| Compound | Symmetry | Theory | Result |
|---|---|---|---|
| tetragonal magnesium gallium selenide | P-42m | PBEsol | cell volume V (7 atoms) 173.9 Å³ |
| Hg2Zn3S3Te2 | Cm | HSE06 | cell volume V (20 atoms) 511.5 Å³ |
| monoclinic hafnia | P21/c | LDA | cell volume V 132.1 Å³; number of formula units Z 4 |
| rhombohedral Al12Ir6Ba | R-3m | r2SCAN | cell volume V (hexagonal axes, 57 atoms) 979.3 Å³; volume per atom 17.18 Å³ |
| Cs2Dy2Se3S | P3m1 | r²SCAN+rVV10 | cell volume V 246.6 Å³; number of atoms in the cell 8 |
| NbWMo2 | Fm-3m | mBEEF | cell volume V (Z = 4) 253.3 Å³ |
| benitoite-type CaKP3O9 | - | r²SCAN0 | cell volume V (Z = 2) 414.1 Å³ |
| Mg16Al13 | I-43m | r2SCAN | cell volume V 1132 Å³; number of formula units Z 2 |
| tetragonal molybdenum dioxide | - | SevenNet-l3i5 (machine-learned potential) | cell volume V 73.07 Å³; number of atoms in the cell 6; volume per atom 12.18 Å³ |
| orthorhombic bismuth tantalate | Cmmm | SevenNet-0 (machine-learned potential) | cell volume V 174.9 Å³; number of formula units Z 2 |
| LiNiN | P-6m2 | PBE | cell volume V (3 atoms) 39.09 Å³ |
| tetragonal Ti2LaCsO6 | P4/mmm | r2SCAN | cell volume V (10 atoms) 162.4 Å³ |
| Zr2VSi | Pbcm | r2SCAN | cell volume V 1447 Å³; number of formula units Z 20 |
| TlCr2V3S8 | Cm | r2SCAN | cell volume V 517.4 Å³; number of atoms in the cell 28 |
| orthorhombic germanium carbide | Pmma | PET-OMat-S (machine-learned potential) | cell volume V 99.67 Å³; number of formula units Z 4 |
| orthorhombic Ir3RhNb4 | Pmmm | r2SCAN | cell volume V (8 atoms) 126.3 Å³; volume per atom 15.79 Å³ |
| tetragonal Al5FeTi4 | P4/mmm | r2SCAN | cell volume V 151.5 Å³; number of formula units Z 1 |
| NaSi2N3 | Imm2 | HSE06 | cell volume V 127.2 Å³; number of atoms in the cell 12 |
| orthorhombic Sn4Ge2HfSiO16 | Fmmm | MACE-MPA-0 (machine-learned potential) | cell volume V 1082 Å³; number of atoms in the cell 96 |
| CdMg3S2Se2 | Cmm2 | PET-OMAD-S (machine-learned potential) | cell volume V 396.6 Å³; number of atoms in the cell 16 |
| hexagonal Ti4C3F | P63/mmc | r2SCAN | cell volume V 173.6 Å³; number of formula units Z 2 |
| MgPtCuPb | F-43m | PBEsol | cell volume V (16 atoms) 279.0 Å³; volume per atom 17.44 Å³ |
| hexagonal CdRh3MgLi | P-6 | PBE | cell volume V (Z = 1) 91.02 Å³ |
| monoclinic IrLa4AsSe2 | P2/m | r²SCAN+rVV10 | cell volume V (8 atoms) 227.7 Å³ |